Within PET-OMat-S (machine-learned potential), Ta3WVC5 in R3m is found to have a volume of the conventional unit cell (hexagonal axes, 30 atoms) of 320.2 Å³.
NaCaBe2F7 in P-1 was studied in r2SCAN0, where its unit cell volume equals 498.1 Å³ and its number of atoms in the cell equals 44.
Within DFT-PBEsol, LuTiSO6 in P312 is found to have a conventional cell volume of 97.78 Å³ and a number of atoms in the cell of 9.
CCuS₂V₂ in P3m1 was studied in PET-OMAD-S (machine-learned potential), where its cell volume equals 74.28 Å³ and its number of atoms in the cell equals 6.